Computed values

Within r²SCAN+rVV10 shifted to the HSE06 gap, orthorhombic Bi2ScCs3 [Ibam] is found to have a calculated E_onset − Eg of 0.50 eV, an optical absorption edge at 10 μm⁻¹ (direct transitions only) of 1.95 eV, a direct optical absorption coefficient α at λ = 589 nm of 23 per μm and a maximum theoretical PV efficiency for a 0.5-micrometer-thick absorber (direct absorption only) of 18.2 %.

Within r²SCAN+rVV10 shifted to the HSE06 gap, triclinic RuZn2Cl8 [P-1] is found to have a calculated E_onset − Eg of 0.01 eV, an optical absorption edge at 10 μm⁻¹ (direct transitions only) of 1.86 eV and a maximum theoretical PV efficiency for a 0.5-micrometer-thick absorber (direct absorption only) of 21.5 %.

monoclinic Ta2Pr5O12 [C2/m] was studied in r²SCAN shifted to the HSE06 gap (remark: 4f levels left out), where its calculated E_onset − Eg equals 0.02 eV, its optical absorption edge at 10 μm⁻¹ (direct transitions only) equals 1.69 eV, its direct optical absorption coefficient α at λ = 589 nm equals 0.00 per μm and its maximum theoretical PV efficiency for a 0.5-micrometer-thick absorber (direct absorption only) equals 16.0 %.

Within r²SCAN+rVV10 shifted to the HSE06 gap, Ba2CdSbP [P21/m] is found to have a calculated E_onset − Eg of 0.47 eV, an optical absorption edge at 10 μm⁻¹ (direct transitions only) of 1.83 eV, a direct optical absorption coefficient α at λ = 589 nm of 21 per μm and a maximum theoretical PV efficiency for a 0.5-micrometer-thick absorber (direct absorption only) of 21.0 %.

Within r²SCAN+rVV10 shifted to the HSE06 gap, tetragonal NbTl2Br4F2 [I4/mmm] is found to have a calculated E_onset − Eg of 0.36 eV, an optical absorption edge at 10 μm⁻¹ (direct transitions only) of 4.29 eV, a direct optical absorption coefficient α at λ = 589 nm of 0.00 per μm and a maximum theoretical PV efficiency for a 0.5-micrometer-thick absorber (direct absorption only) of 5.1 %.

tetragonal RhNa2F6 [P42/mnm] was studied in r²SCAN shifted to the HSE06 gap, where its calculated E_onset − Eg equals 0.02 eV, its optical absorption edge at 10 μm⁻¹ (direct transitions only) equals 5.00 eV, its direct optical absorption coefficient α at λ = 589 nm equals 0.00 per μm and its maximum theoretical PV efficiency for a 0.5-micrometer-thick absorber (direct absorption only) equals 4.0 %.

Ca2ZnCrN4 [Pmn21] was studied in r²SCAN shifted to the HSE06 gap, where its calculated E_onset − Eg equals 0.21 eV, its optical absorption edge at 10 μm⁻¹ (direct transitions only) equals 2.94 eV, its direct optical absorption coefficient α at λ = 589 nm equals 0.00 per μm and its maximum theoretical PV efficiency for a 0.5-micrometer-thick absorber (direct absorption only) equals 16.9 %.

Within r²SCAN+rVV10 shifted to the HSE06 gap, orthorhombic MgSrBaP2 [Cmc21] is found to have a calculated E_onset − Eg of 0.27 eV, an optical absorption edge at 10 μm⁻¹ (direct transitions only) of 2.58 eV, a direct optical absorption coefficient α at λ = 589 nm of 1.2 per μm and a maximum theoretical PV efficiency for a 0.5-micrometer-thick absorber (direct absorption only) of 17.4 %.

Within r²SCAN shifted to the HSE06 gap, PrGdCu2O2Se2 [P4mm] (remark: 4f levels left out) is found to have a calculated E_onset − Eg of 0.05 eV, an optical absorption edge at 10 μm⁻¹ (direct transitions only) of 3.11 eV, a direct optical absorption coefficient α at λ = 589 nm of 0.00 per μm and a maximum theoretical PV efficiency for a 0.5-micrometer-thick absorber (direct absorption only) of 11.6 %.

Within r²SCAN+rVV10 shifted to the HSE06 gap, monoclinic Sn2BaK2S4 [C2/m] is found to have a calculated E_onset − Eg of 0.14 eV, an optical absorption edge at 10 μm⁻¹ (direct transitions only) of 2.12 eV, a direct optical absorption coefficient α at λ = 589 nm of 8.5 per μm and a maximum theoretical PV efficiency for a 0.5-micrometer-thick absorber (direct absorption only) of 28.0 %.

Within r²SCAN+rVV10 shifted to the HSE06 gap, monoclinic Bi3SbSe6 [P21/m] is found to have a calculated E_onset − Eg of 0.15 eV, an optical absorption edge at 10 μm⁻¹ (direct transitions only) of 1.82 eV, a direct optical absorption coefficient α at λ = 589 nm of 22 per μm and a maximum theoretical PV efficiency for a 0.5-micrometer-thick absorber (direct absorption only) of 28.6 %.

monoclinic AgSr5O6 [C2/m] was studied in r²SCAN shifted to the HSE06 gap, where its calculated E_onset − Eg equals 0.04 eV, its optical absorption edge at 10 μm⁻¹ (direct transitions only) equals 2.06 eV and its maximum theoretical PV efficiency for a 0.5-micrometer-thick absorber (direct absorption only) equals 23.8 %.